Li₅Cu₂Si₂ (space group P3̄m1, trigonal) by r2SCAN meta-GGA -> formation enthalpy -0.2 eV atom⁻¹
AuPbBi (space group F-43m) by RPA@r2SCAN -> formation enthalpy 0.0 eV atom⁻¹
AgNb4S8 (space group R3m) by r2SCAN+rVV10 -> formation enthalpy -1.1 eV atom⁻¹
neptunium dodecaboride (space group Fm3̄m, cubic) by r2SCAN meta-GGA -> formation enthalpy -0.3 eV atom⁻¹
PbBi₂O₆ (space group P3̄1m, trigonal) by DFT (PBEsol) -> formation enthalpy -1.0 eV atom⁻¹
YCoGe₂ (space group Cmcm, orthorhombic) by r2SCAN meta-GGA -> formation enthalpy -0.6 eV atom⁻¹
Ag₇Au₄Sb (space group C2/m, monoclinic) by r2SCAN meta-GGA -> formation enthalpy 0.0 eV atom⁻¹
ZnGaAlO₄ (space group Imma, orthorhombic) by r2SCAN meta-GGA -> formation enthalpy -2.4 eV atom⁻¹
La12Cu5Sn (space group Immm) by r2SCAN meta-GGA -> formation enthalpy -0.2 eV atom⁻¹
MgAl2O4 spinel (space group Fd-3m) by r2SCANh -> formation enthalpy -3.3 eV atom⁻¹ [lab value: formation enthalpy = -2300.3 kJ/mol (spinel, 298 K, internally consistent dataset, optimised value)]
Chevrel phase LiMo6Se8 (space group R-3) by r2SCAN meta-GGA -> formation enthalpy -0.7 eV atom⁻¹
Cd₂SnSiAs₄ (space group I4̄2m, tetragonal) by MS0 (remark: doubtful: it includes the strain energy of another functional's geometry) -> formation enthalpy -0.1 eV atom⁻¹